DFT results

r2SCAN with spin–orbit coupling run on V₆MnRh intermetallic in Amm2 finished: orbital magnetic moment of rhodium with spins along the b axis = 0.009 μ_B, orbital moment per Rh atom (M ∥ a) = 0.008 μ_B
r2SCAN with spin–orbit coupling run on La₁₂Co₆In intermetallic in Im3̄ finished: Co orbital moment for magnetization along the c axis = 0.041 μ_B, orbital moment per La atom (M ∥ a) = -0.003 μ_B, orbital moment per Co atom (M ∥ a) = 0.041 μ_B